Simulation summary

formula  space group  case  functional  remark  result  expt.
Fr3Ag2F9  P-3m1  -  DFT (r2SCAN)  -  total magnetic moment per atom 0.00 μB/atom  -
LiKF₂  C2/m  -  hybrid DFT (HSE06)  -  E_f -2.84 eV atom⁻¹  -
AlIn₂Sb₃  Imm2  -  GW (G0W0 from PBE)  -  calculated energy gap 0.70 eV  -
orthorhombic Y2W3O12  Pbcn  -  hybrid DFT (HSE06)  -  calculated smallest direct band-gap energy E_g,dir 6.27 eV; calculated band gap in the presence of spin-orbit coupling 6.21 eV; volumetric mass density 4.24 g/cm^3; formation energy ΔE_cp relative to the most competing phases -62 meV/atom  density 4.4 g/cm³
L21 GaFeCo₂  -  -  DFT (r2SCAN)  -  elastic constant C11 284 GPa; elastic constant C12 163 GPa; elastic constant C44 152 GPa  -
AgSnP14  Pnma  -  DFT (r2SCAN)  -  nearest-neighbour spacing d(P–P) 2.19 angstrom; minimum Ag–P interatomic distance 2.51 angstrom; minimum Sn–P interatomic distance 2.62 angstrom  -
TiHf₇O₁₆  P1  titanium vacancy defect  r2SCAN with HSE06 band edges  -  ε(0/+) − E_v 1.09 eV; donor ionization energy (0/+) 3.66 eV; acceptor ionization energy (-/0) 1.58 eV; E_c − ε(-/0) 3.17 eV; ε(4-/3-) − E_v 1.90 eV; E_c − ε(4-/3-) 2.84 eV  -
BiPd₁₅Mg₄  P4/mmm  -  DFT (r2SCAN)  metallic, and in good metals electrons carry most of the heat  bulk modulus divided by modulus of rigidity 3.48; longitudinal wave velocity 4.43 km s⁻¹; transverse sound velocity 2.02 km s⁻¹; average sound velocity 2.28 km s⁻¹; Debye temperature 271 K; glass limit of κ_lat 0.75 W/mK  -
InZn₅Ti₆  Immm  -  DFT (r2SCAN)  -  saturation magnetization 0.36 T; spin polarisation at the Fermi level 9 %  -
cubic Sn₂K₂O₃  -  electrons  HSE06 + SOC  -  Seebeck coefficient α for a doping density of 1e+18/cm³ at 900 K -694 μV/K; Seebeck coefficient α for a doping density of 1e+19/cm³ at 900 K -497 μV/K; Seebeck coefficient α for a doping density of 1e+20/cm³ at 900 K -306 μV/K; Seebeck coefficient α for a doping density of 1e+21/cm³ at 900 K -148 μV/K  -
VMnO₄  Cmcm  -  r2SCAN+U  -  principal component of the electric field gradient at the manganese site 4.39 ×10²¹ V/m²; η_Q(Mn) 0.01; magnitude of e²qQ/h at the Mn site 35.1 MHz; highest Mn NQR frequency 10.5 MHz; principal component of the electric field gradient at the vanadium site 3.25 ×10²¹ V/m²; η_Q(V) 0.33  -
ZnO₀.₉₆₇S₀.₀₃₃  P6₃mc  random alloy  DFT (r2SCAN)  -  mixing enthalpy 11.3 meV/atom; Ω (regular solution model) 0.700 eV per shared site; volumetric mass density 5.66 g/cm^3; excess volume relative to Vegard's law -0.1 %  -
Ca₂Sr₂As₂O  I4/mmm  (110) slab, top layer a half layer of Ca, then Sr₂As₂O  r2SCAN+rVV10  -  shift of the outer Ca atoms toward the vacuum, relative to the slab midplane -0.35 angstrom  -
Zn₅Pd₅Mg₂  C2/m  -  DFT (r2SCAN)  -  small-sphere absorption in water over the 400–700 nm range 28 μm²/μm³; small-sphere absorption in water over the 700–1350 nm range 3.2 μm²/μm³  -
In₃Cu₄Au  Pmm2  -  DFT-PBEsol  -  E_f 0.08 eV atom⁻¹  -
SmMnSe₂O₆Cl  P1̄  temp. 300 K  r2SCAN+U  -  upper cut-off frequency enclosing 50% of the integrated spectral thermal conductivity κ(ω) 38 cm⁻¹; upper cut-off frequency enclosing 90% of the integrated spectral thermal conductivity κ(ω) 128 cm⁻¹  -
Ca2CeF8  C2/m  -  DFT (r2SCAN)  -  E_f -4.10 eV atom⁻¹  -
interface between largely disordered AlCd and ZrO₂, interfacial oxygen 2 nm⁻²  -  -  r2SCAN with HSE06 band edges  a learned potential made the glass; doubtful  Schottky barrier Φ_p 4.224 eV  -
Ti3V3Pt2  Pmm2  -  DFT (r2SCAN)  -  elastic constant C11 356 GPa; elastic constant C12 109 GPa; elastic constant C13 122 GPa; elastic constant C22 345 GPa; elastic constant C23 100 GPa; elastic constant C33 316 GPa  -
Sn₃Zn₂Au₄  C2/m  -  DFT (r2SCAN)  -  reflectivity at 450 nm 74 %; reflectivity at 550 nm 74 %; reflectivity at 633 nm 76 %; reflectivity at 650 nm 76 %  -
PuNpK₂Te₄  P2/m  -  r2SCAN+rVV10  -  b-axis hole mass m_h,b 0.32 m₀; m_h* (2° from a*) 13 m₀; hole effective mass at 2° from the c axis 20 m₀  -
LuFe4B  P6/mmm  -  DFT (r2SCAN)  metallic, and in good metals electrons carry most of the heat  carrier thermal conductivity LσT at room temperature calculated with PBEsol 23 W/mK; bulk modulus divided by modulus of rigidity 1.73; longitudinal wave velocity 5.67 km s⁻¹; transverse sound velocity 3.24 km s⁻¹; average sound velocity 3.60 km s⁻¹; Debye temperature 459 K; glass limit of κ_lat 1.2 W/mK  -
amorphous Ga₁₇Sb₁₅Te₆₂Se₆  -  -  r2SCAN+rVV10  a learned potential made the glass  phonon heat capacity C_v(100 K) in the harmonic approximation 0.176 J/g·K; phonon heat capacity C_v(150 K) in the harmonic approximation 0.197 J/g·K; phonon heat capacity C_v(200 K) in the harmonic approximation 0.206 J/g·K; phonon heat capacity C_v(250 K) in the harmonic approximation 0.210 J/g·K; phonon heat capacity C_v(300 K) in the harmonic approximation 0.213 J/g·K; phonon heat capacity C_v(400 K) in the harmonic approximation 0.215 J/g·K  -
HfW7  P4/mmm  -  DFT (r2SCAN)  -  average interband ε_2 from 800 to 2500 nm 37.0; average C_abs/V of a small sphere in water (λ = 700–1350 nm) 4.3 μm² per μm³; average C_abs/V of a small sphere in water (λ = 400–700 nm) 11.5 μm² per μm³  -